Calculations on orthorhombic Ga2Se3 (Imm2) with r2SCAN and r2SCAN+rVV10 (remark: signs depend on the cell's orientation) yield an electrons' part of the Pockels coefficient (r51) of 3.87 pm/V, an electrons' part of the Pockels coefficient (r13) of 3.79 pm/V, an electrons' part of the Pockels coefficient (r42) of -3.05 pm/V, an electrons' part of the Pockels coefficient (r23) of -2.97 pm/V and an electrons' part of the Pockels coefficient (r33) of 1.84 pm/V. Calculations on F4 Ge2 O1 (Cc) with r2SCAN and r2SCAN+rVV10 (remark: signs depend on the cell's orientation) yield an electrons' part of the Pockels coefficient (r33) of -0.24 pm/V, an electrons' part of the Pockels coefficient (r11) of -0.22 pm/V, an electrons' part of the Pockels coefficient (r62) of 0.48 pm/V, an electrons' part of the Pockels coefficient (r53) of -0.07 pm/V, an electrons' part of the Pockels coefficient (r13) of 0.71 pm/V and an electrons' part of the Pockels coefficient (r42) of -0.06 pm/V. Calculations on Be1 Cd3 S4 (I-42m) with r2SCAN (remark: signs depend on the cell's orientation) yield an electrons' part of the Pockels coefficient (r41) of 1.60 pm/V and an electrons' part of the Pockels coefficient (r63) of 1.57 pm/V. With r2SCAN, we obtain for Zn5TeSe4 (I-4m2) (remark: signs depend on the cell's orientation) an electrons' part of the Pockels coefficient (r51) of 2.49 pm/V and an electrons' part of the Pockels coefficient (r13) of 2.48 pm/V. With r2SCAN and r2SCAN+rVV10, we obtain for Mo1 O3 (Pc) (remark: signs depend on the cell's orientation) an electrons' part of the Pockels coefficient (r11) of -6.78 pm/V, an electrons' part of the Pockels coefficient (r42) of 4.40 pm/V, an electrons' part of the Pockels coefficient (r33) of 6.20 pm/V, an electrons' part of the Pockels coefficient (r23) of 3.86 pm/V, an electrons' part of the Pockels coefficient (r13) of 0.30 pm/V and an electrons' part of the Pockels coefficient (r31) of -0.33 pm/V. Calculations on Ca4SmO(BO3)3 (Cm) with r2SCAN (remark: signs depend on the cell's orientation) yield an electrons' part of the Pockels coefficient (r42) of -0.53 pm/V, an electrons' part of the Pockels coefficient (r62) of -0.77 pm/V, an electrons' part of the Pockels coefficient (r31) of 0.49 pm/V, an electrons' part of the Pockels coefficient (r33) of 0.34 pm/V, an electrons' part of the Pockels coefficient (r21) of -0.77 pm/V and an electrons' part of the Pockels coefficient (r53) of 0.48 pm/V.